Calculated properties

BaMg4Cd2 [P4_2/mnm] by r2SCAN, from the optical spectrum → intraband plasma frequency 4.27 eV
ScSe2 [C2/m], N_Se, 4i site at (0.19, 0, 0.72), under the growth conditions most favorable for the defect by r2SCAN with HSE06 band edges (remark: further charges may be stable) → formation energy E_f of the defect with charge -1 for a Fermi level at the top of the valence band 2.76 eV
Au4Sn [C2/m] by r²SCAN → principal component of the electric field gradient at the tin site -4.33 ×10²¹ V/m², Sn quadrupolar asymmetry parameter ηQ 0.95
Bi2RuO5 [P2_1/c] by r²SCAN → electron DOS mass mde 7.8 m0, electron effective density of states (Nc) at 300 K 5.5e+20 cm^-3, E(next same-spin CB) − E(lowest CB) 0.00 eV, hole mass 0.87 m0, mh* (DOS) 3.0 m0, 300 K effective density of valence-band states NV 1.3e+20 cm^-3